Computed values

r2SCAN predicts that Li3Cr2US6 (C2/m) has an electronic density of states N(EF) with SO coupling of 0.09 per eV per atom.